DFT results

compound  symmetry  functional  result
Ca2O(SO4)  C2/m, monoclinic  r2SCAN meta-GGA  mean Bader basin volume (Ca) 13.2 Å³; mean Bader basin volume (S) 3.4 Å³; mean Bader basin volume (O) 15.8 Å³
V2Ni5Ru  Pbam  r2SCAN meta-GGA  mean Bader basin volume (V) 9.1 Å³; mean Bader basin volume (Ni) 11.4 Å³; mean Bader basin volume (Ru) 15.1 Å³